Computed values

| Crystal | Space group | Theory | M$_{tot}$ per f.u. [μ_B] |
|---|---|---|---|
| Ac$_2$GeTe$_7$ | Cmm2 | r2SCAN+D4 | 0.00 |